r²SCAN+rVV10 run on Au2SnF8 (space group P-1) finished: phonon contribution to the Helmholtz free energy (T = 50 K) = 50 meV atom⁻¹, phonon contribution to the Helmholtz free energy (T = 100 K) = 46 meV atom⁻¹, phonon contribution to the Helmholtz free energy (T = 200 K) = 31 meV atom⁻¹, phonon contribution to the Helmholtz free energy (T = 298 K) = 7 meV atom⁻¹, phonon contribution to the Helmholtz free energy (T = 600 K) = -107 meV atom⁻¹, phonon contribution to the Helmholtz free energy (T = 1000 K) = -314 meV atom⁻¹
r²SCANh run on β-strontium hafnium sulfide finished: total magnetic moment per atom = 0.00 μB per atom
r²SCAN run on Ba2RhPd (space group P2_1/m) finished: unscreened free-carrier plasma energy ħω_p = 2.95 eV, minimum Drude plasma frequency over polarization directions = 1.90 eV, first (lowest) plasmon energy = 7.13 eV, absorptance averaged over the solar spectrum in the opaque limit = 55 %, visible light transmission (VLT) through a 10 nm film = 32 %, spectral width of the hyperbolic regime = 0.09 eV
r²SCAN+U run on Ruddlesden-Popper Sr2MnO4, 300 K finished: phonon frequency at 50% of cumulative κ_lat (grain size 100 nm) = 113 cm-1, phonon frequency at 90% of cumulative κ_lat (grain size 100 nm) = 388 cm-1
r²SCAN+U run on CsNiScF6 (space group Imma) finished: Néel transition temperature = 7.5 K, MFA critical temperature Tc = 35 K, θCW = -35 K, total magnon bandwidth W_mag = 9.2 meV, spin-wave velocity vsw (maximum) = 5.1 km s⁻¹, minimum spin-wave velocity = 0.83 km s⁻¹
r²SCAN run on GdRu2SiC (space group Cmcm) finished: shear modulus = 84.0 GPa, E = 220 GPa, Poisson's ratio (μ) = 0.31, mass per unit volume = 8.78 g/cm³, bulk modulus B = 191 GPa, AU = 0.30
r²SCAN+rVV10 run on CsMo6Te7 (space group R-3) finished: mean net atomic charge of Cs from Bader analysis = 0.79 e, mean net atomic charge of Mo from Bader analysis = 0.53 e, mean net atomic charge of Te from Bader analysis = -0.57 e
HSE run on amorphous HfO2, holes trapped by the film itself (remark: this method failed its lab check; a learned potential made the glass) finished: std. dev. of the +2/+1 charge transition level (above VBM, over sites) = 0.43 eV, std. dev. of the +1/0 charge transition level (above VBM, over sites) = 0.14 eV, std. dev. of the +2/0 charge transition level (above VBM, over sites) = 0.25 eV
GGA-PBEsol run on CuBS2 (space group I-42d) finished: compression modulus = 128 GPa
r²SCAN run on In3Ga2AsBi4 (space group R3m), in the unit cell of In3Ga2AsSb4 finished: calculated band gap = 0.00 eV
r²SCAN+rVV10 and r²SCAN run on InSbS (space group Cm) finished: elastic constant C44 = 24.6 GPa, elastic constant C55 = 19.0 GPa, elastic constant C66 = 22.6 GPa, elastic constant C15 = 7.3 GPa, elastic constant C25 = 8.7 GPa, elastic constant C35 = -0.8 GPa
r²SCAN+D3(BJ) run on AgNCO (space group Cm) finished: calculated band gap = 2.10 eV